Crystal & Space group & Functional & Remark & Result \\
\hline
SnCuO2 & P4mm & DFT-LDA & doubtful: it relaxed to a cell whose proportions differ from the given one's by over 8% & cell volume (Z = 1) 54.27 Å³ \\
CaMnHf2Se6 & C2/m & r²SCAN & - & cell volume 526.4 Å³; number of formula units Z 2 \\
rock-salt SrS & Fm-3m, cubic & PET-OMAD-S+D3(BJ) (machine-learned potential) & - & cell volume 204.9 Å³; number of formula units Z 4 \\
cubic AuCu7 & Fm-3m, cubic & WC & - & cell volume 390.2 Å³; number of atoms in the cell 32 \\
rhombohedral TaNb2WGe4 & R3m, rhombohedral & PET-OMAD-S (machine-learned potential) & - & cell volume (hexagonal axes) 416.1 Å³; number of formula units Z 3 \\
Pd3PtBi4 & Cm & r²SCAN & - & cell volume (Z = 2) 344.2 Å³; volume per atom 21.51 Å³ \\
orthorhombic CoIr & Pmma, orthorhombic & r²SCAN & - & cell volume (4 atoms) 50.56 Å³ \\
triclinic Ga3AlO6 & P-1, triclinic & HSE & - & cell volume 203.6 Å³; number of atoms in the cell 20; volume per atom 10.18 Å³ \\
Sc3PdGa2 & P4/mmm & r²SCAN & - & cell volume (6 atoms) 110.4 Å³; volume per atom 18.40 Å³ \\
B20 NiSi & P213 & GGA-PBEsol & - & cell volume 89.20 Å³; number of formula units Z 4 \\
tetragonal SrCaTi2O6 & I-42m, tetragonal & PET-OMAD-S+D3(BJ) (machine-learned potential) & - & cell volume 223.0 Å³; number of atoms in the cell 20 \\
tetragonal NaAlHfO4 & I-4, tetragonal & MACE-MPA-0 (machine-learned potential) & - & cell volume 234.2 Å³; number of formula units Z 2 \\